We ran r²SCAN on orthorhombic Na4BiH (Cmc21) and found that its density is 3.50 g/cm³, its energy above competing phases is 22 meV/atom and its cohesive energy is 1.90 eV/atom.

When Ca2GeI6 (R-3) is calculated with HSE06, the theoretical least direct gap is 4.08 eV.

We ran GGA-PBEsol on tetragonal ordered Ta0.5Nb0.5 (P4/nmm) and found that its formation energy is -0.01 eV/atom.

When orthorhombic Ba2YVO6 (Amm2) is calculated with DD-r²SCANH with spin-orbit coupling, the theoretical band gap is 4.79 eV.

When AuBe (Pm-3m) is calculated with GGA-PBE, the net magnetic moment is 0.00 μB/atom.

As measured, unstrained Ti2AlC (MAX phase, P63/mmc) has a band gap of 0 eV (a metal, no gap). When Ti2AlC MAX phase (P63/mmc) (-0.75% biaxial strain parallel to (0001)) is calculated with WC, the theoretical band gap is 0.00 eV.

We ran r²SCAN on tetragonal SrCu2P2 (I4/mmm) and found that its volume is 16.6 Å³/atom.

When antifluorite lithium selenide (Fm-3m) is calculated with GGA-PBEsol, the hole mass (harmonic mean over directions) is 0.558 m_e, the shear modulus (Hill average) is 26.89 GPa, the Young's modulus (Hill average) is 64.29 GPa, the elastic constant C11 is 68.30 GPa and the elastic constant C12 is 18.61 GPa.